formula & symmetry & functional & remark & highest zone-center phonon [cm-1] \\
\hline
AuF & #62 & r2SCAN+rVV10 & without LO-TO splitting & 425 \\
RuIr$_2$Cu & #123 & HSE06 & without LO-TO splitting & 250 \\
MgAgAs-type TiPtGe & - & PET-OMat-S (machine-learned potential) & without LO-TO splitting & 235 \\
CsK$_2$AsO$_4$ & #121 & LDA & without LO-TO splitting & 756 \\